Calculated properties

With r²SCAN+rVV10, we obtain for BaSr2SnO (space group P4/mmm) a unit cell volume of 143.8 Å³ and a number of atoms in the cell of 5. With HSE06, we obtain for LiZnAs (space group P4/nmm) a unit cell volume of 105.5 Å³ and a number of formula units Z of 2. With BLYP, we obtain for TmAu₂ (space group I4/mmm, No. 139) a unit cell volume (6 atoms) of 131.2 Å³ and a volume per atom of 21.87 Å³. Calculations on Nb4O5 (space group P42/nmc) with r²SCAN yield a unit cell volume of 213.5 Å³ and a number of formula units Z of 2.